Simulation summary

compound  space group  case  theory  result
Ba2PdP2O8  C2/m  -  r²SCAN  vibrational entropy (50 K) 27 J/(mol K); vibrational entropy (100 K) 84 J/(mol K); vibrational entropy (200 K) 188 J/(mol K); vibrational entropy (298 K) 270 J/(mol K); vibrational entropy (600 K) 451 J/(mol K); vibrational entropy (1000 K) 603 J/(mol K)
TlPdLa  P-62m  -  r²SCAN  isochoric heat capacity (50 K) 46.5 J/(mol K); isochoric heat capacity (100 K) 65.7 J/(mol K); isochoric heat capacity (200 K) 72.3 J/(mol K); isochoric heat capacity (298 K) 73.8 J/(mol K); isochoric heat capacity (600 K) 74.4 J/(mol K); isochoric heat capacity (1000 K) 74.7 J/(mol K)
Fe5Ti3As4  Pm  -  r²SCAN  energy above hull 58 meV/atom; cohesive energy 4.57 eV/atom; states at Fermi level 0.43 per eV per atom; unenhanced Sommerfeld coefficient 12.0 mJ/(mol K²); density 7.12 g/cm³
ZnMg2N2  I4/mmm  -  r²SCAN  isochoric heat capacity (50 K) 11.0 J/(mol K); isochoric heat capacity (100 K) 36.5 J/(mol K); isochoric heat capacity (200 K) 77.0 J/(mol K); isochoric heat capacity (298 K) 96.5 J/(mol K); isochoric heat capacity (600 K) 116.0 J/(mol K); isochoric heat capacity (1000 K) 121.5 J/(mol K)
Co2SSe2  R-3m  on the lattice of Mn2SSe2  PBEsol+DMFT  electronic heat capacity coefficient γ 7.610 mJ/(mol K²)
Ba6Mg7F26  Immm  -  r²SCAN  vibrational entropy (50 K) 90 J/(mol K); vibrational entropy (100 K) 292 J/(mol K); vibrational entropy (200 K) 686 J/(mol K); vibrational entropy (298 K) 998 J/(mol K); vibrational entropy (600 K) 1622 J/(mol K); vibrational entropy (1000 K) 2106 J/(mol K)
TaNb6Ni6  R-3m  -  r²SCAN  energy above hull 0.0 meV/atom; cohesive energy 5.95 eV/atom; states at Fermi level 0.89 per eV per atom; unenhanced Sommerfeld coefficient 27.3 mJ/(mol K²); density 9.73 g/cm³; formation energy with spin-orbit coupling -0.226 eV/atom
Ni5Ir  C2/m  -  PBEsol+DMFT  electronic heat capacity coefficient γ 43.374 mJ/(mol K²)
PdNi2Cr  P4/mmm  -  r²SCAN  energy above hull 86 meV/atom; cohesive energy 4.21 eV/atom; states at Fermi level 0.92 per eV per atom; unenhanced Sommerfeld coefficient 8.64 mJ/(mol K²); density 9.24 g/cm³
HfCu3Se4  P-43m  -  r²SCAN  energy above hull 74 meV/atom; cohesive energy 4.15 eV/atom; states at Fermi level 0.96 per eV per atom; unenhanced Sommerfeld coefficient 18.16 mJ/(mol K²); density 6.18 g/cm³; formation energy with spin-orbit coupling -0.628 eV/atom
Zr3Hf2Sc2  C2/m  -  r²SCAN  energy above hull 72 meV/atom; cohesive energy 5.36 eV/atom; states at Fermi level 0.92 per eV per atom; unenhanced Sommerfeld coefficient 15.26 mJ/(mol K²); density 7.39 g/cm³; formation energy with spin-orbit coupling 0.049 eV/atom
OsV8  I4/mmm  -  r²SCAN  energy above hull 13 meV/atom; cohesive energy 5.25 eV/atom; states at Fermi level 1.23 per eV per atom; unenhanced Sommerfeld coefficient 26.19 mJ/(mol K²); density 8.32 g/cm³; formation energy with spin-orbit coupling -0.193 eV/atom
Cd2Ba3Sb4  C2/m  -  r2SCAN+rVV10  energy above hull 0.0 meV/atom; cohesive energy 3.24 eV/atom; states at Fermi level 0.11 per eV per atom; unenhanced Sommerfeld coefficient 2.34 mJ/(mol K²); density 5.96 g/cm³; formation energy with spin-orbit coupling -0.967 eV/atom
Al2Zn2Au4Sr3  P-3m1  -  r²SCAN  energy above hull 76 meV/atom; cohesive energy 3.23 eV/atom; states at Fermi level 0.52 per eV per atom; unenhanced Sommerfeld coefficient 13.5 mJ/(mol K²); density 7.57 g/cm³; formation energy with spin-orbit coupling -0.599 eV/atom
Sc4TiSb5  I4/mmm  (001) surface, 14.4 Å film  PBEsol+DMFT  electronic heat capacity coefficient γ 8.04 mJ/(mol K²)
ZrMoP  P4/nmm  -  PBEsol, harmonic  ratio of the lowest phonon gap's upper edge to its lower (1 if there is no gap) by PBEsol 1.51; zero-point energy by PBEsol 41.3 meV per atom; vibrational entropy at 298 K by PBEsol 84.6 J/(mol K)